First-principles data

Formula, Symmetry, Theory, Remark, Result
Tl2Cr2GeS6, C2/m, r2SCAN shifted to the HSE06 gap, -, computed onset above band gap 0.43 eV; onset of direct absorption at 10 per μm 2.32 eV; direct absorption at 589 nm 5.5 per μm; efficiency of an ideal solar cell 0.5 μm thick by direct absorption 20.6 %
Ga₀.₈₇₅In₀.₁₂₅N/Ga₀.₅Al₀.₅N (substrate: GaN(0001)), -, HSE06 + SOC, this method failed a lab check: barrier for holes, hole barrier from the first layer into the second 0.468 eV